Calculated properties

Calculations on Sc4HfNi5 (P4/mmm) with r2SCAN meta-GGA yield a field gradient Vzz (Hf) of 5.71 ×10²¹ V/m², a field gradient's asymmetry (Hf) of 0.00, a quadrupole coupling size (Hf) of 466 MHz and a highest NQR line (Hf) of 99.8 MHz.
With r2SCAN meta-GGA, we obtain for EuAuIn2 (Cmcm) a field gradient Vzz (Eu) of 8.93 ×10²¹ V/m², a field gradient's asymmetry (Eu) of 0.59, a quadrupole coupling size (Eu) of 195 MHz, a highest NQR line (Eu) of 55.2 MHz, a field gradient Vzz (In) of 5.71 ×10²¹ V/m² and a field gradient's asymmetry (In) of 0.59.
With r2SCAN meta-GGA, we obtain for SrGa (Cmcm) a field gradient Vzz (Ga) of -4.90 ×10²¹ V/m², a field gradient's asymmetry (Ga) of 0.30, a quadrupole coupling size (Ga) of 20.3 MHz and a highest NQR line (Ga) of 10.3 MHz.
Calculations on Y2AuO4 (I4/mmm) with r2SCAN meta-GGA yield a field gradient Vzz (Y) of 6.67 ×10²¹ V/m² and a field gradient's asymmetry (Y) of 0.00.
Calculations on MnCo2Ni5 (Fmm2) with r2SCAN meta-GGA yield a field gradient Vzz (Mn) of -0.92 ×10²¹ V/m², a field gradient's asymmetry (Mn) of 0.05, a quadrupole coupling size (Mn) of 7.35 MHz, a highest NQR line (Mn) of 2.20 MHz, a field gradient Vzz (Co) of -2.34 ×10²¹ V/m² and a field gradient's asymmetry (Co) of 0.10.
Calculations on RbAgBe2F6 (C2/c) with r2SCAN meta-GGA yield a field gradient Vzz (Be) of -0.39 ×10²¹ V/m², a field gradient's asymmetry (Be) of 0.63, a quadrupole coupling size (Be) of 0.493 MHz and a highest NQR line (Be) of 0.262 MHz.
With r2SCAN meta-GGA, we obtain for ScPuS3 (Pnma) a field gradient Vzz (Sc) of 1.38 ×10²¹ V/m², a field gradient's asymmetry (Sc) of 0.67, a quadrupole coupling size (Sc) of 7.34 MHz and a highest NQR line (Sc) of 1.50 MHz.
With r2SCAN+rVV10, we obtain for Fr2LiBiBr6 (Fm-3m) a field gradient Vzz (Fr) of 0.00 ×10²¹ V/m², a field gradient Vzz (Li) of 0.00 ×10²¹ V/m², a field gradient Vzz (Bi) of 0.00 ×10²¹ V/m², a field gradient Vzz (Br) of 23.3 ×10²¹ V/m², a field gradient's asymmetry (Br) of 0.00 and a quadrupole coupling size (Br) of 174 MHz.
With r2SCAN+rVV10, we obtain for RbPaSe2S (P4/mmm) a field gradient Vzz (Rb) of -0.35 ×10²¹ V/m², a field gradient's asymmetry (Rb) of 0.00, a quadrupole coupling size (Rb) of 1.14 MHz, a highest NQR line (Rb) of 0.569 MHz, a field gradient Vzz (Pa) of -11.7 ×10²¹ V/m² and a field gradient's asymmetry (Pa) of 0.00.
With r2SCAN meta-GGA, we obtain for FePd2Ag (P4/mmm) a field gradient Vzz (Ag) of -0.35 ×10²¹ V/m² and a field gradient's asymmetry (Ag) of 0.00.
With r2SCAN meta-GGA, we obtain for Mn2Ni3Pt2 (C2/m) a field gradient Vzz (Mn) of -1.53 ×10²¹ V/m², a field gradient's asymmetry (Mn) of 0.49, a quadrupole coupling size (Mn) of 12.2 MHz and a highest NQR line (Mn) of 3.52 MHz.
Calculations on Y8Ge5P (I-4) with r2SCAN meta-GGA yield a field gradient Vzz (P) of 3.75 ×10²¹ V/m² and a field gradient's asymmetry (P) of 0.00.
With r2SCAN meta-GGA, we obtain for YPtSi3 (I4mm) a field gradient Vzz (Y) of 0.87 ×10²¹ V/m² and a field gradient's asymmetry (Y) of 0.00.
Calculations on CoGa2S4 (I-42m) with r2SCAN meta-GGA yield a field gradient Vzz (Co) of -3.17 ×10²¹ V/m², a field gradient's asymmetry (Co) of 0.00, a quadrupole coupling size (Co) of 32.2 MHz, a highest NQR line (Co) of 6.91 MHz, a field gradient Vzz (Ga) of 0.38 ×10²¹ V/m² and a field gradient's asymmetry (Ga) of 0.05.
Calculations on TlPbDyBr6 (P-31c) with r2SCAN+rVV10 yield a field gradient Vzz (Tl) of 1.83 ×10²¹ V/m², a field gradient's asymmetry (Tl) of 0.00, a field gradient Vzz (Pb) of 3.11 ×10²¹ V/m², a field gradient's asymmetry (Pb) of 0.00, a field gradient Vzz (Br) of -11.4 ×10²¹ V/m² and a field gradient's asymmetry (Br) of 0.26.
With r2SCAN+rVV10, we obtain for Na2AgAsSe4 (I-4) a field gradient Vzz (Se) of 49.2 ×10²¹ V/m² and a field gradient's asymmetry (Se) of 0.23.
With r2SCAN meta-GGA, we obtain for ZnPtTaO6 (P4_2nm) a field gradient Vzz (Zn) of 1.95 ×10²¹ V/m², a field gradient's asymmetry (Zn) of 0.79, a quadrupole coupling size (Zn) of 5.75 MHz, a highest NQR line (Zn) of 1.58 MHz, a field gradient Vzz (Ta) of 10.8 ×10²¹ V/m² and a field gradient's asymmetry (Ta) of 0.42.
With r2SCAN meta-GGA, we obtain for LaIr2AlB (Cmcm) a field gradient Vzz (La) of -5.99 ×10²¹ V/m², a field gradient's asymmetry (La) of 0.36, a quadrupole coupling size (La) of 29.9 MHz, a highest NQR line (La) of 6.31 MHz, a field gradient Vzz (Al) of 2.24 ×10²¹ V/m² and a field gradient's asymmetry (Al) of 0.19.
Calculations on Sr2Mg6IrPt (Fm-3m) with r2SCAN meta-GGA yield a field gradient Vzz (Sr) of 0.00 ×10²¹ V/m², a field gradient Vzz (Mg) of -4.00 ×10²¹ V/m², a field gradient's asymmetry (Mg) of 0.00, a quadrupole coupling size (Mg) of 19.2 MHz, a highest NQR line (Mg) of 5.77 MHz and a field gradient Vzz (Ir) of 0.00 ×10²¹ V/m².
With r2SCAN meta-GGA, we obtain for FrCuCoS2 (I-4m2) a field gradient Vzz (Co) of 2.97 ×10²¹ V/m², a field gradient's asymmetry (Co) of 0.01, a quadrupole coupling size (Co) of 30.1 MHz, a highest NQR line (Co) of 6.46 MHz, a field gradient Vzz (S) of -2.21 ×10²¹ V/m² and a field gradient's asymmetry (S) of 0.91.
With r2SCAN meta-GGA, we obtain for Sr2Pd4AuAs3 (P-4m2) a field gradient Vzz (Sr) of 0.37 ×10²¹ V/m², a field gradient's asymmetry (Sr) of 0.55, a quadrupole coupling size (Sr) of 2.76 MHz and a highest NQR line (Sr) of 0.448 MHz.
With r2SCAN meta-GGA, we obtain for EuThGe2O7 (C2) a field gradient Vzz (Eu) of 19.5 ×10²¹ V/m², a field gradient's asymmetry (Eu) of 0.65, a quadrupole coupling size (Eu) of 426 MHz, a highest NQR line (Eu) of 119 MHz, a field gradient Vzz (Th) of 33.3 ×10²¹ V/m² and a field gradient's asymmetry (Th) of 0.67.
Calculations on BaSrOTe (P4/nmm) with r2SCAN+rVV10 yield a field gradient Vzz (Ba) of -9.31 ×10²¹ V/m², a field gradient's asymmetry (Ba) of 0.00, a quadrupole coupling size (Ba) of 53.1 MHz, a highest NQR line (Ba) of 26.6 MHz, a field gradient Vzz (Sr) of 10.3 ×10²¹ V/m² and a field gradient's asymmetry (Sr) of 0.00.
Calculations on AgAl4 (Immm) with r2SCAN meta-GGA yield a field gradient Vzz (Ag) of -1.15 ×10²¹ V/m² and a field gradient's asymmetry (Ag) of 0.73.